Computed values

Calculations on CoFe9Mn2 [P-6m2] with GGA-PBEsol (remark: doubtful) yield a unit cell volume (Z = 1) of 118.7 Å³.